Compound	Method	Remark	Result
amorphous Se0.55Sb0.25Ge0.1S0.1	r2SCAN with HSE06's shift	a learned potential made the glass; this method failed a lab check: Tauc gap, between like materials	theoretical optical band gap Eg from the Tauc plot 1.51 eV
amorphous Si29Ge21Se39Te11	r2SCAN with HSE06's shift	a learned potential made the glass; this method failed a lab check: Tauc gap, between like materials	theoretical optical band gap Eg from the Tauc plot 1.338 eV
amorphous Al0.44Nb0.29Hf0.27O1.93	r2SCAN with HSE06's shift	a learned potential made the glass	theoretical optical band gap Eg from the Tauc plot 4.534 eV; refractive index at 633 nm 1.994
amorphous Te0.66As0.34	r2SCAN with HSE06's shift	a learned potential made the glass; this method failed a lab check: Tauc gap, between like materials	theoretical optical band gap Eg from the Tauc plot 0.668 eV
amorphous S0.46Te0.34Ge0.2	r2SCAN with HSE06's shift	a learned potential made the glass; this method failed a lab check: Tauc gap, between like materials	theoretical optical band gap Eg from the Tauc plot 1.01 eV
amorphous Zr72Ta28 oxide	r2SCAN with HSE06's shift	a learned potential made the glass	theoretical optical band gap Eg from the Tauc plot 4.791 eV; refractive index at 633 nm 2.177
amorphous Hf60Y27Al13 oxide	r2SCAN with HSE06's shift	a learned potential made the glass	theoretical optical band gap Eg from the Tauc plot 5.558 eV; refractive index at 633 nm 2.014
amorphous Si0.38Al0.37P0.25O1.94	r2SCAN with HSE06's shift	a learned potential made the glass	theoretical optical band gap Eg from the Tauc plot 7.147 eV; refractive index at 633 nm 1.500
amorphous hafnium lanthanum oxynitride (Hf0.71La0.29O0.851N0.669)	r2SCAN with HSE06's shift	a learned potential made the glass	theoretical optical band gap Eg from the Tauc plot 3.40 eV; refractive index at 633 nm 2.397
amorphous La0.78Sc0.14Zr0.08O1.54	r2SCAN with HSE06's shift	a learned potential made the glass	theoretical optical band gap Eg from the Tauc plot 5.06 eV; refractive index at 633 nm 2.097
amorphous Te0.65As0.13Ge0.12Ga0.1	r2SCAN with HSE06's shift	a learned potential made the glass; this method failed a lab check: Tauc gap, between like materials	theoretical optical band gap Eg from the Tauc plot 0.592 eV